{"compound": "KSnSb", "space_group": "P63mc", "system": "temperature: 600, bands: hse06, carriers: electrons, doping: 19", "method": "AMSET without the carriers' screening of phonons (r2SCAN's bands fitted to HSE06's, with spin-orbit coupling)", "AMSET-calculated electron mobility μe at 600 K [cm2/V·s]": 98, "electron mobility μe at 600 K along the second-highest-mobility axis (AMSET) [cm2/V·s]": 113, "fraction of electron scattering due to polar phonons in the pure crystal at 600 K [%]": 87, "inverse electron lifetime due to polar phonons in the impurity-free crystal at 600 K [per ps]": 65.0, "AMSET carrier mobility at an n-type doping level of 10¹⁹ cm⁻³ and T = 600 K [cm2/V·s]": 84, "electrical conductivity at an electron concentration of 10¹⁹ cm⁻³ and 600 K (AMSET) [S/cm]": 134}